{"compound": "AuPuO5", "space_group": "P-1", "method": "DFT (r2SCAN)", "E_hull [meV per atom]": 184, "E_coh per atom [eV/atom]": 4.39, "density [g cm⁻³]": 8.44, "E_form (SOC) [eV/atom]": -1.513}
{"compound": "AgGa2Te3I", "space_group": "Cm", "method": "r2SCAN+rVV10", "E_hull [meV per atom]": 22, "E_coh per atom [eV/atom]": 2.96, "density [g cm⁻³]": 5.53, "E_form (SOC) [eV/atom]": -0.351}
{"compound": "manganoquadratite (AgMnAsS3)", "method": "DFT (r2SCAN)", "E_hull [meV per atom]": 21, "E_coh per atom [eV/atom]": 3.44, "density [g cm⁻³]": 4.66}
{"compound": "orthorhombic LuInO3", "space_group": "Pnma, orthorhombic", "experiment": "LuInO3 (P63cm): density = 8.3 g/cm³", "method": "DFT (r2SCAN)", "E_hull [meV per atom]": 77, "E_coh per atom [eV/atom]": 5.83, "density [g cm⁻³]": 8.90}
{"compound": "orthorhombic Cs2Sr(N3)4", "space_group": "Cmcm, orthorhombic", "method": "DFT (r2SCAN)", "E_hull [meV per atom]": 30, "E_coh per atom [eV/atom]": 4.25, "density [g cm⁻³]": 3.18}
{"compound": "orthorhombic SrLaAgTeS2", "space_group": "Cmcm, orthorhombic", "method": "r2SCAN+rVV10", "E_hull [meV per atom]": 128, "E_coh per atom [eV/atom]": 4.72, "density [g cm⁻³]": 5.07, "E_form (SOC) [eV/atom]": -1.714}
{"compound": "orthorhombic K2Ni3Se4", "space_group": "Fmmm, orthorhombic", "method": "DFT (r2SCAN)", "E_hull [meV per atom]": 0.0, "E_coh per atom [eV/atom]": 3.61, "density [g cm⁻³]": 4.49}
{"compound": "C8H5CoKO5", "space_group": "C2/c", "method": "r2SCAN+rVV10", "E_hull [meV per atom]": 154, "E_coh per atom [eV/atom]": 5.34, "density [g cm⁻³]": 2.16}
{"compound": "C17H13F5N2O2", "space_group": "P-1", "method": "r2SCAN+rVV10", "E_hull [meV per atom]": 311, "E_coh per atom [eV/atom]": 5.05, "density [g cm⁻³]": 1.71}
{"compound": "rhombohedral KPd2(PO4)3", "space_group": "R-3, rhombohedral", "method": "DFT (r2SCAN)", "E_hull [meV per atom]": 2, "E_coh per atom [eV/atom]": 4.67, "density [g cm⁻³]": 4.09}
{"compound": "CsNaSnF6", "space_group": "P312", "method": "DFT (r2SCAN)", "E_hull [meV per atom]": 25, "E_coh per atom [eV/atom]": 4.10, "density [g cm⁻³]": 3.49, "E_form (SOC) [eV/atom]": -2.952}
{"compound": "tetragonal Y2TiMoO8", "space_group": "I-4, tetragonal", "method": "DFT (r2SCAN)", "E_hull [meV per atom]": 0.0, "E_coh per atom [eV/atom]": 6.70, "density [g cm⁻³]": 5.13}
{"compound": "tetragonal CoSb2O4", "space_group": "P42/m, tetragonal", "method": "r2SCAN+U", "E_hull [meV per atom]": 0.0, "density [g cm⁻³]": 5.60, "E_form (SOC) [eV/atom]": -1.445}
{"compound": "monoclinic UO(P2O7)", "space_group": "C2/m, monoclinic", "method": "r2SCAN+rVV10", "E_hull [meV per atom]": 9, "E_coh per atom [eV/atom]": 5.88, "density [g cm⁻³]": 4.72, "E_form (SOC) [eV/atom]": -2.638}
{"compound": "orthorhombic Tl3PaS4", "space_group": "Cmmm, orthorhombic", "method": "r2SCAN+rVV10", "E_hull [meV per atom]": 0.0, "E_coh per atom [eV/atom]": 4.32, "density [g cm⁻³]": 7.17, "E_form (SOC) [eV/atom]": -0.988}
{"compound": "monoclinic ordered InGa0.5Al0.5Se3", "space_group": "C2/c, monoclinic", "method": "r2SCAN+rVV10", "E_hull [meV per atom]": 51, "E_coh per atom [eV/atom]": 3.55, "density [g cm⁻³]": 5.16}